Calculated properties

formula	space group	method	result
CuAl₃	Pm3̄n, cubic	r2SCAN	volume of the unit cell (8 atoms) 118.8 Å³
WMo2Te6	Cmcm	optB86b-vdW	unit cell volume 913.0 Å³; number of atoms in the cell 36
In4Ga4S3Se5	P3m1	LDA	cell volume V 397.4 Å³; number of formula units Z 1; volume per atom 24.84 Å³
Ni₅GeAs	P4/mmm, tetragonal	PBEsol	volume of the unit cell (Z = 1) 82.62 Å³
In3GaSb4	P-43m	PBEsol	cell volume 262.4 Å³; number of atoms in the cell 8
W	Fm3̄m, cubic	PBEsol	unit cell volume (4 atoms) 63.94 Å³
Li2O	Pnma	rigid-ion Morse (force field)	conventional cell volume (12 atoms) 93.22 Å³
MgAgP	F4̄3m, cubic	HSEsol	cell volume V (12 atoms) 222.0 Å³; volume per atom 18.50 Å³
Li₂BiNpTe₄	P2/m, monoclinic	r²SCAN+rVV10	unit cell volume 237.2 Å³; number of formula units Z 1
BaAl₂B₂O₇	R32, rhombohedral	r2SCAN	volume of the unit cell (hexagonal axes, 36 atoms) 493.2 Å³; volume per atom 13.70 Å³
NiZn5	Amm2	SevenNet-l3i5 (machine-learned potential)	unit cell volume (12 atoms) 164.1 Å³; volume per atom 13.67 Å³
GeO	Cmce, orthorhombic	PBEsol	conventional cell volume (16 atoms) 229.3 Å³